Simulation summary

We ran vdW-DF-C09 on NaScSeTe (R3m) and found that its unit cell volume (hexagonal axes, 12 atoms) is 302.6 Å³ and its volume per atom is 25.21 Å³.
We ran PET-OMat-S (machine-learned potential) on LiAg2SbSe4 (P-42m) and found that its unit cell volume (8 atoms) is 282.5 Å³ and its volume per atom is 35.31 Å³.
When tetragonal GeS2 (I-42d) is calculated with rev-vdW-DF2, the unit cell volume (12 atoms) is 280.1 Å³.
We ran optPBE-vdW on cobalt platinum selenide (CoPtSe4) (P2/m) and found that its cell volume V (Z = 1) is 120.8 Å³.
When calcium copper tin germanide (Ca2Cu4Sn3Ge) (P-4m2) is calculated with r2SCAN, the volume of the conventional unit cell is 201.2 Å³, the number of formula units Z is 1 and the volume per atom is 20.12 Å³.
We ran SCAN+rVV10 on rubidium lithium bismuth chloride (RbLi2BiCl6) (R-3) and found that its unit cell volume (hexagonal axes, Z = 3) is 869.3 Å³ and its volume per atom is 28.98 Å³.
When titanium vanadium oxide (Ti3VO6) (Cc) is calculated with r2SCAN, the unit cell volume is 836.8 Å³ and the number of formula units Z is 8.
We ran HSE06 on lead bismuth oxide (PbBi2O4) (C2/m) and found that its unit cell volume is 265.8 Å³ and its number of atoms in the cell is 14.
When MgHg2Be2Te5 (R3m) is calculated with r2SCAN, the cell volume V (hexagonal axes, Z = 6) is 1793 Å³.
We ran HSE06 on SrCaLa4In2N2 (I4/mmm) and found that its conventional cell volume (20 atoms) is 537.8 Å³.
We ran HSE06 on barium lanthanum oxide (Ba3La4O9) (R3) and found that its volume of the conventional unit cell (hexagonal axes, Z = 3) is 941.1 Å³ and its volume per atom is 19.61 Å³.
When tantalum niobium carbide (TaNbC) (Fmmm) is calculated with HISS+SOC, the cell volume is 305.7 Å³ and the number of formula units Z is 8.
We ran r²SCAN+rVV10 on manganese bromide (MnBr3) (R-3c) and found that its unit cell volume (hexagonal axes, 24 atoms) is 612.5 Å³ and its volume per atom is 25.52 Å³.
When the Ru-Pd-Zn compound RuPdZn2 (Fm-3m) is calculated with PBEsol, the conventional cell volume is 214.3 Å³ and the number of formula units Z is 4.
When Y2In2Se3S3 (P1) is calculated with LDA, the unit-cell volume is 245.5 Å³ and the number of atoms in the cell is 10.
When Ba3PCl3 (Pm-3m) is calculated with PET-OMat-S (machine-learned potential), the volume of the conventional unit cell is 266.6 Å³ and the number of atoms in the cell is 7.
When NOClF4 (I4cm) is calculated with HSE06+D3, the conventional cell volume (28 atoms) is 399.7 Å³ and the volume per atom is 14.28 Å³.
We ran r2SCAN on barium zirconium oxide (Ba7Zr8O24) (Pm-3m) and found that its unit cell volume (39 atoms) is 592.8 Å³.
We ran optB88-vdW on hafnium tantalum silicide (HfTaSi) (P4/nmm) and found that its volume of the unit cell is 107.4 Å³ and its number of atoms in the cell is 6.
We ran LAK on Cs3Ga3Sb2AsH3 (R3) and found that its cell volume V (hexagonal axes) is 1028 Å³ and its number of formula units Z is 3.
When thallium bismuth telluride (TlBiTe2) (R-3m) is calculated with PBE, the unit cell volume (hexagonal axes) is 435.7 Å³, the number of atoms in the cell is 12 and the volume per atom is 36.31 Å³.
We ran PBEsol on In3GaN3Sb (Pmm2) and found that its unit-cell volume (8 atoms) is 140.0 Å³ and its volume per atom is 17.50 Å³.
We ran r²SCAN+rVV10 on C10H12Br2O4 (P21/c) and found that its unit-cell volume is 578.5 Å³, its number of formula units Z is 2 and its volume per atom is 10.33 Å³.
When the Co-Pt compound CoPt3 (Pm-3m) is calculated with r²SCAN+rVV10, the unit-cell volume (4 atoms) is 57.32 Å³.
When Rh2FeSi (P4/mmm) is calculated with r2SCAN, the volume of the conventional unit cell (4 atoms) is 51.84 Å³.
When V5GaGe2 (I4/mcm) is calculated with r2SCAN, the conventional cell volume (Z = 4) is 445.4 Å³.
When magnesium tantalum oxide (MgTa2O6) (Amm2) is calculated with HSE06, the cell volume V (Z = 2) is 308.7 Å³ and the volume per atom is 17.15 Å³.
We ran HSE06 on Ba2ScRuO6 (Fm-3m) (remark: not the ground state) and found that its unit cell volume is 533.7 Å³ and its number of atoms in the cell is 40.
When cobalt iron vanadium oxide (CoFeVO4) (Imma) is calculated with r²SCAN+U, the cell volume is 300.7 Å³ and the number of formula units Z is 4.
When gallium scandium nitride (GaSc5N6) (Amm2) is calculated with PBEsol, the volume of the unit cell (Z = 2) is 308.1 Å³ and the volume per atom is 12.84 Å³.
When sodium copper vanadium selenide (NaCu2VSe4) (P-42m) is calculated with PBEsol, the unit cell volume (8 atoms) is 214.4 Å³ and the volume per atom is 26.80 Å³.
We ran PBE on Zr3TiO6Se2 (Pm) and found that its volume of the unit cell is 185.9 Å³ and its number of atoms in the cell is 12.